Computed values

Crystal & Space group & Functional & Result \\
\hline
Nb$_2$O$_5$ & Pbam & SevenNet-l3i5+D3(BJ) (machine-learned potential) & cell volume 243.3 Å³; number of atoms in the cell 14 \\
Re$_2$S$_3$Te & Pm & HSE06+D3(BJ) & conventional cell volume (6 atoms) 111.1 Å³ \\
Ca$_3$SnTe$_4$ & Pm$\bar{3}$m & LDA & unit cell volume (8 atoms) 245.6 Å³ \\
Mn3Pd & Pmm2 & PET-OMat-S (machine-learned potential) & unit cell volume (Z = 1) 49.09 Å³; volume per atom 12.27 Å³ \\
RbAsO$_2$ & Pbcm & r²SCAN+rVV10 & cell volume V (16 atoms) 304.5 Å³ \\
Ba$_2$Mg$_4$Te$_5$S & C2 & r2SCAN & unit cell volume 758.2 Å³; number of atoms in the cell 24; volume per atom 31.59 Å³ \\
ZrFeCo$_4$ & F$\bar{4}$3m & EAM (force field) & unit-cell volume 301.3 Å³; number of formula units Z 4 \\
Sn$_3$SiGe$_4$ & R3 & r2SCAN & cell volume V (hexagonal axes) 590.5 Å³; number of formula units Z 3 \\